diamond cubic Si [Fd-3m], In on Si's site next to a vacancy of Si by hybrid DFT (HSE06) (remark: the host may rearrange around v_Si(-2)) -> binding energy Eb (Fermi level at the conduction band minimum, positive = bound) 1.40 eV
alpha-quartz SiO2, (As_Si–O_i) defect complex by hybrid DFT (HSE06) -> binding energy Eb (Fermi level at the valence band maximum, positive = bound) -1.02 eV, binding energy Eb (Fermi level in the middle of the gap, positive = bound) 2.74 eV, binding energy Eb (neutral defects, positive = bound) 2.27 eV
ordered Hf0.5Zr0.5O2 [Pc], (Ga_Hf–W_Hf) defect complex, ordered arrangement of the alloy atoms by PBE0 (remark: a level of Ga_Hf–W_Hf may be missing) -> binding energy Eb ((Ga_Hf-W_Hf)⁺² from Ga_Hf⁰ + W_Hf⁺², positive = bound) 0.39 eV, binding energy Eb ((Ga_Hf-W_Hf)⁺¹ from Ga_Hf⁻¹ + W_Hf⁺², positive = bound) 0.69 eV, binding energy Eb ((Ga_Hf-W_Hf)⁰ from Ga_Hf⁻¹ + W_Hf⁺¹, positive = bound) 0.42 eV, binding energy Eb ((Ga_Hf-W_Hf)⁻¹ from Ga_Hf⁻¹ + W_Hf⁰, positive = bound) 0.05 eV, binding energy Eb ((Ga_Hf-W_Hf)⁻² from Ga_Hf⁻¹ + W_Hf⁻¹, positive = bound) 0.00 eV
InGaZnO4 [P2/m], (Al_Ga–Al_Zn) defect complex, ordered arrangement of the alloy atoms by hybrid DFT (HSE06) -> binding energy Eb (Fermi level at the valence band maximum, positive = bound) 0.00 eV, binding energy Eb (Fermi level in the middle of the gap, positive = bound) 0.00 eV, binding energy Eb (Fermi level at the conduction band minimum, positive = bound) 0.00 eV, binding energy Eb (neutral defects, positive = bound) 0.00 eV
4H-SiC [P63mc], (C_i–F_i) defect complex by hybrid DFT (HSE06) (remark: the host may rearrange around C_i–F_i(+3)) -> binding energy Eb ((C_i-F_i)⁺³ from C_i⁺² + F_i⁺¹, positive = bound) 1.74 eV
monoclinic HfO2, (La_Hf–W_Hf) defect complex by PBE0 -> binding energy Eb ((La_Hf-W_Hf)⁺² from La_Hf⁰ + W_Hf⁺², positive = bound) 0.39 eV, binding energy Eb ((La_Hf-W_Hf)⁺¹ from La_Hf⁻¹ + W_Hf⁺², positive = bound) 0.73 eV, binding energy Eb ((La_Hf-W_Hf)⁰ from La_Hf⁻¹ + W_Hf⁺¹, positive = bound) 0.42 eV, binding energy Eb ((La_Hf-W_Hf)⁻¹ from La_Hf⁻¹ + W_Hf⁰, positive = bound) 0.15 eV, binding energy Eb ((La_Hf-W_Hf)⁻² from La_Hf⁻¹ + W_Hf⁻¹, positive = bound) 0.03 eV
corundum (Al2O3), (Hf_Al–Zr_Al) defect complex by hybrid DFT (HSE06) (remark: some electrons of Hf_Al–Zr_Al(-3) may be the host's own; some electrons of Hf_Al(-2) may be the host's own) -> binding energy Eb (Fermi level at the conduction band minimum, positive = bound) 1.81 eV
c-In2O3, (Zn_In–V_In) defect complex by PBE0 (remark: Zn_In–v_In(-4) may not be converged) -> binding energy Eb ((Zn_In-V_In)⁻⁴ from Zn_In⁻¹ + V_In⁻³, positive = bound) -0.94 eV